Computed values

## As$_{2}$SO (P$\bar{1}$, No. 2)
rVV10 results
E$_{form}$: -0.43 eV/atom

## NH$_{4}$Ga(NH$_{3}$)F$_{4}$ (C2/m, No. 12)
r2SCAN+rVV10 results
E$_{form}$: -1.41 eV/atom

## ordered NbW$_{0.5}$Mo$_{1.5}$ (Cmmm, No. 65)
vdW-DF3-opt2 results
remark: doubtful: it includes the strain energy of another functional's geometry
E$_{form}$: -0.11 eV/atom

## Ru$_{2}$Zn$_{6}$Ge (C2/m, No. 12)
DFT (r2SCAN) results
E$_{form}$: -0.10 eV/atom

## Ra$_{4}$TeI$_{5}$ (Immm, No. 71)
r2SCAN+rVV10 results
E$_{form}$: -1.86 eV/atom

## ZrSi$_{2}$Ge$_{3}$ (P3m1, No. 156)
hybrid DFT (HSE06) results
E$_{form}$: 0.21 eV/atom

## CaNb2In4 (I4/mmm)
r2SCAN+rVV10 results
E$_{form}$: -0.24 eV/atom

## YLuGe$_{2}$ (Pbcm, No. 57), periodic 2/2 multilayer
SevenNet-0 (machine-learned potential) results
E$_{form}$: -0.88 eV/atom

## Ta$_{2}$NbW (P4/mmm, No. 123)
DFT (r2SCAN) results
E$_{form}$: -0.04 eV/atom

## Y$_{4}$InGe$_{3}$ (Pmm2, No. 25)
DFT (r2SCAN) results
E$_{form}$: -0.88 eV/atom

## RbCo2O4 (Pmmn)
r2SCAN+U results
E$_{form}$: -1.32 eV/atom

## KCu$_{2}$Se$_{2}$ (I4/mmm, No. 139)
r2SCAN+rVV10 results
E$_{form}$: -0.64 eV/atom

## cerussite (PbCO3) (Pnma)
DFT (r2SCAN) results
E$_{form}$: -1.49 eV/atom
measured: formation enthalpy -699.1 kJ/mol (orthorhombic, 298 K)

## Sr$_{11}$Ga$_{4}$Sn$_{3}$ (Fm$\bar{3}$m, No. 225)
DFT (r2SCAN) results
E$_{form}$: -0.59 eV/atom

## Ag$_{7}$Pt (Fm$\bar{3}$m, No. 225)
DFT (r2SCAN) results
E$_{form}$: -0.03 eV/atom

## SrAuIn$_{5}$ (P4/mmm, No. 123)
DFT (r2SCAN) results
E$_{form}$: -0.35 eV/atom